First-principles data

Ba₂Sr(BO₃)₂ [No. 12], hole-type charge carriers by HSE06 + SOC → thermoelectric power (TEP) at 900 K with doping of 1e+18 per cubic centimetre 825 uV/K, thermoelectric power (TEP) at 900 K with doping of 1e+19 per cubic centimetre 627 uV/K, thermoelectric power (TEP) at 900 K with doping of 1e+20 per cubic centimetre 429 uV/K, thermoelectric power (TEP) at 900 K with doping of 1e+21 per cubic centimetre 234 uV/K
VO₂F [No. 14] by r2SCAN+U+rVV10 → modulus of rigidity (G) 52 GPa, Young's modulus of elasticity 114 GPa
Pd₃Pt₃Cu₄ [No. 13], 2/2 SL by PBEsol → atomic volume 13.6 Å³ per atom
Tl₂Ca₄O₆(CO₃) [No. 44] by r2SCAN → splitting of the top two valence bands 0.12 eV
film of SiO₂(001) [P4₁2₁2] on GdTaO₄(11-1) by r2SCAN+rVV10 → shortest interatomic distance across the interface 1.65 angstrom
Hf₃Ni₂Si₃ [No. 63] by r2SCAN → ρλ product along the least favorable axis 27.1 ×10⁻¹⁶ Ω m²
TlPbFeBr₅ [No. 15] by r2SCAN+U+rVV10 → ΔE_hull 88 meV/atom, ρ 5.14 g/cc, formation energy per atom including spin-orbit coupling -0.819 eV/atom
Zr2Ti3Ir [R-3m], Hf substituting for Zr, 1 in 8 by HSE06 → energy of substitution 0.07 eV